Calculated properties

Cu2ZnSnTeSe3 [Cm] by HSEsol -> total spin moment 0.00 μB/formula unit
rhombohedral Ti-Co-Al compound TiCoAl<sub>2</sub> [R-3m, no. 166] by HSE06 hybrid DFT (remark: another spin order may be lower) -> total magnetic moment 2.42 μB per formula unit
rhombohedral NiBi<sub>2</sub>SnO<sub>6</sub> (nickel bismuth tin oxide) [R3, no. 146] by PBE+U (remark: another spin order may be lower) -> total magnetic moment per formula unit 2.0 μB
tetragonal Mn<sub>2</sub>Fe<sub>4</sub>MgZnN<sub>2</sub> [I4/mmm, no. 139] by OFR2 (remark: another spin order may be lower) -> magnetic moment 15.19 μB per formula unit
Sc2PdIn [P4/mmm] by r2SCAN meta-GGA -> magnetic moment 0.00 μB/formula unit
hexagonal CoGe (cobalt monogermanide) [P6/mmm, no. 191] by DFT (PBE) -> net magnetisation 0.00 μB per formula unit
orthorhombic NbMnB<sub>2</sub> (niobium manganese boride) [Amm2, no. 38] by DFT (PBEsol) (remark: another spin order may be lower) -> net moment per formula unit 1.65 μB
tetragonal Ta-Nb compound TaNb<sub>2</sub> [I4/mmm, no. 139] by r2SCAN meta-GGA -> magnetic moment 0.00 μB per formula unit
monoclinic NdSCl [P2<sub>1</sub>/c, no. 14] by r²SCAN+rVV10 (remark: 4f moments left out) -> net moment per formula unit 0.00 μB
monoclinic Hf-Ir compound HfIr [P2<sub>1</sub>/m, no. 11] by r2SCAN meta-GGA -> net magnetic moment 0.00 μB/formula unit
Ti2N2IF [P21/m] by r²SCAN+rVV10 -> total magnetic moment per formula unit 0.00 Bohr magnetons
A-site-ordered perovskite BiCu<sub>3</sub>Mn<sub>4</sub>O<sub>12</sub> by r2SCAN meta-GGA -> magnetic moment 10.0 μB/formula unit
monoclinic Ca-Co-Ga compound Ca<sub>2</sub>CoGa<sub>2</sub> [C2/m, no. 12] by r2SCAN meta-GGA -> net magnetisation 0.00 μB per formula unit
Ruddlesden-Popper Ba2SnO4 [I4/mmm] by r2SCAN meta-GGA -> magnetic moment per formula unit 0.00 μB
orthorhombic EuSi<sub>6</sub>ON<sub>8</sub> [Imm2, no. 44] by r2SCAN meta-GGA -> net magnetic moment 7.00 μB per formula unit
trigonal Li<sub>5</sub>Mg<sub>2</sub>P<sub>3</sub> (lithium magnesium phosphide) [P-3m1, no. 164] by LAK -> total spin moment 0.00 μB per formula unit